DFT results

PBEsol+DMFT gives the AsAuN₂V₄(112̄0) surface (P6̄m2) (slab thickness = 4.5 Å) an electronic heat capacity coefficient γ of 25.056 mJ/(mol K²).